Calculated properties

Compound; Symmetry; Functional; Result
Ga2Al2P3As; Cmm2; GFN1-xTB (tight binding); "unit cell volume (16 atoms) 352.2 Å³; volume per atom 22.01 Å³"
RhFeCoSi; F-43m; MACE-MPA-0 (machine-learned potential); "volume of the unit cell (Z = 4) 195.8 Å³; volume per atom 12.23 Å³"
KInSe2; I-42d; DFT (PBEsol); unit cell volume (16 atoms) 512.6 Å³
intermetallic CsPt2Hg3; P6/mmm; r²SCAN+rVV10; "volume of the unit cell 150.2 Å³; number of formula units Z 1; volume per atom 25.04 Å³"